When KLiRhF6 [P312] is calculated with r2SCAN, the net moment is 0.1 μB per atom.
We ran r2SCAN+U on CeAgP4O12 [P21/c] and found that its other spins edge below the valence band top is 1.72 eV and its other spins edge above the conduction band bottom is 0.60 eV.